When Cs₃SrMg₂H₉ in P-3m1 is calculated with r²SCAN, the conduction-band density-of-states effective mass is 0.39 mₑ, the effective conduction band density of states (300 K) is 6e+18 cm⁻³, the energy distance from the lowest conduction band to the next is 1.38 eV, the effective mass of holes is 1.8 mₑ, the DOS effective mass m*_DOS (holes) is 7.2 mₑ and the effective density of states in the valence band at 300 K is 4.8e+20 cm⁻³.